DFT results

r²SCAN+rVV10 gives LiNbO₂ (0001) [P6₃/mmc] on top of Ca₂Ge (100) [Pnma] a work of interfacial separation of 1.50 J m-2, a minimum atom–atom distance between film and substrate of 2.40 Å and an interface dipole potential of -2.24 eV.

r²SCAN predicts that Sc₃AlN₂ (#194) has a density of states at the Fermi energy of 0.35 per eV per atom.

PBEsol+DMFT gives YCo (#194) a largest lasting magnetic moment of any d shell in the paramagnetic regime of 0.464 μ_B, a maximum instantaneous local moment of a d shell of 1.472 μ_B and a ratio of the quasiparticle effective mass to the band mass of 1.825.

HSE gives KNa₂CuF₆ (#14) a calculated energy band gap of 4.2 eV.

r²SCAN predicts that the (100) surface of rutile-type PdF2 (P42/mnm) (ending in F over Pd) has a displacement of surface fluorine atoms away from the middle of the slab of 0.03 Å.

r²SCAN gives Se substituting for Te (site 4 of 4) in HgZn3Te4 (P1) (1 in 16) a substitution energy E_sub of -0.3 eV.

r²SCAN shifted to the HSE06 gap predicts that NaLi₂CuS₂ (#72) has an index of refraction for a-polarized light (589 nm) of 2.10, a nb(589 nm) of 2.14 and a real part of the refractive index for E ∥ c at 589 nm of 2.11.

r²SCAN gives Cd₆PdO₈ (#225) a principal component of the electric field gradient at the cadmium site of 6.19 ×10²¹ V/m², a cadmium electric field gradient (EFG) asymmetry parameter of 0.49 and a principal component of the electric field gradient at the palladium site of 0.00 ×10²¹ V/m².

r²SCAN predicts that MgMnNi₂C (#123) has an unscreened intraband plasma energy of 2.71 eV, a lowest of the three principal unscreened plasma energies of 2.59 eV, a lowest volume plasmon energy Ep of 16.51 eV, a negative of the ratio of the real to the imaginary part of the permittivity at 633 nm of 0.01, a solar absorptance of an opaque sample of 47 % and a T_vis of a 10 nm film of 25 %.

DFT-LDA predicts that FrKI₂ (#166) has an effective mass of electrons of 0.31 m₀.

r²SCAN+rVV10 gives K₂PaNpS₄ (#10) a number of 3p electrons per potassium atom in filled states of 6.0, a band center ε_3p − EF of occupied K states of -15.22 eV, a number of 6d electrons per protactinium atom in filled states of 2.5, a number of 5f electrons per protactinium atom in filled states of 1.8, a band center ε_5f − EF of occupied Pa states of -1.23 eV and a number of 6d electrons per neptunium atom in filled states of 2.0.

r²SCAN+U predicts that Ti₂VO₄ (#43) has a r2SCAN+U BTE phonon MFP at 50% thermal conductivity accumulation at 300 K of 40.4 nm, a Γ_4ph/Γ_total of heat-carrying phonons at 300 K (r2SCAN+U, BTE) of 2.8 % and an enhancement of lattice thermal conductivity by isotopic purification at 300 K (r2SCAN+U) of 0.6 %.

GGA-PBEsol predicts that Ti₃Ni₅ (#65) has a N(E) within ~0.2 eV of EF of 1.011 states/eV per atom.

DFT-LDA gives BePb₃Te₃S (#160) a direction-averaged hole mass mh (harmonic mean) of 0.352 m₀.

HSE predicts that neutral V_{C} (site 2 of 2) in K₃ReC₄N₄O₂ (#2) (simulation box of 28 atoms) has a calculated widest gap in the density of states around EF of 3.838 eV and a calculated HOMO-LUMO gap of 3.838 eV.

r²SCAN shifted to the HSE06 gap predicts that La₄O₃Br₄ (#25) has a calculated optical absorption onset relative to Eg of 0.43 eV, an optical absorption edge at 10 μm⁻¹ (direct transitions only) of 1.76 eV, an α_dir(589 nm) of 32 per μm and an ideal PCE at 0.5 μm absorber thickness (direct transitions only) of 20.1 %.

GGA-PBEsol gives 4H-SiC (+4.5% shear, axes [1-100] and [11-20]) a direction-averaged hole mass mh (harmonic mean) of 0.667 m₀, an E_strain of 12.49 meV atom⁻¹ and a τ_shear of 8.533 GPa. Experiment gives unstrained SiC (4H, P63mc) a hole mass of 1 m_e (300 K).

DFT-LDA gives MoIr (#51) a N(E) within ~0.4 eV of EF of 0.682 states/eV per atom.

r²SCAN gives Mg₂NiAuN (#123) an interband part of Im ε(ω) at a photon energy of 0.5 eV of 84, an interband part of Im ε(ω) at a photon energy of 0.75 eV of 48, an interband part of Im ε(ω) at a photon energy of 1 eV of 27, an interband part of Im ε(ω) at a photon energy of 1.25 eV of 22, an interband part of Im ε(ω) at a photon energy of 1.5 eV of 23 and an interband part of Im ε(ω) at a photon energy of 2 eV of 19.

r²SCAN predicts that c-In₂O₃ has an ε(0) of 11.

r²SCAN+SOC gives Cr (Im-3m) a local orbital moment on Cr for spin quantisation along the a axis of -0.013 μ_B.

r²SCAN predicts that Mg₂NiAg (#123) has a C11 of 124 GPa, a C12 of 49.8 GPa, a C13 of 71.9 GPa, a C33 of 90.8 GPa, a C44 of 64.6 GPa and a C66 of 49.1 GPa.

r²SCAN predicts that Sc₂O₂S (#194) (calculated at 600 K) has a κph of 7.0 W m-1 K-1, a κL (isotopically pure) of 7.1 W m-1 K-1, a phonon thermal conductivity for a grain size of 100 nm of 5.9 W m-1 K-1, a lattice component of thermal diffusivity of 2.4 mm²/s, an isochoric heat capacity per unit volume of 2.88 MJ/(m³ K) and a heat-capacity-weighted anharmonic linewidth (% of frequency) of 2.5.

r²SCAN predicts that HfRuRh₂In₂ (#156) has a shear modulus of 85 GPa and an elastic modulus (E) of 222 GPa.